Computed values

Calculations on Cl₂Cu in C2/c with r²SCAN+rVV10 yield a unit cell volume of 244.0 Å³ and a number of formula units Z of 4.

With PBE+D3, we obtain for IrSi3 in P63mc a unit cell volume (8 atoms) of 121.6 Å³.

Calculations on LiScTe₂ in R3m with PET-OMat-S+D3(BJ) (machine-learned potential) yield a unit cell volume (hexagonal axes, 12 atoms) of 382.3 Å³.

Calculations on CGe₂Pt₃Zr₃ in I4̄m2 with PBEsol yield a unit cell volume (18 atoms) of 328.3 Å³.

With r2SCAN, we obtain for ClIK₂ in R3̄m a unit cell volume (hexagonal axes) of 448.9 Å³ and a number of formula units Z of 3.

Calculations on zinc blende GeSi with LDA yield a unit cell volume of 166.8 Å³ and a number of formula units Z of 4.

Calculations on AlRh₂Ti in Fm3̄m with MACE-MPA-0 (machine-learned potential) yield a unit cell volume (Z = 4) of 227.8 Å³.

With MACE-MPA-0 (machine-learned potential), we obtain for AlBaGe in P6̄m2 a unit cell volume (Z = 1) of 85.46 Å³.